First-principles data

| crystal | space group | case | functional | maximum power factor divided by relaxation time at 300 K [×10¹⁰ W/(m K² s)] | maximum power factor divided by relaxation time at 600 K [×10¹⁰ W/(m K² s)] | maximum power factor divided by relaxation time at 900 K [×10¹⁰ W/(m K² s)] |
|---|---|---|---|---|---|---|
| InAlSeS2 | Cmc21 | electrons | r²SCAN+SOC | 5.1 | 16 | 27 |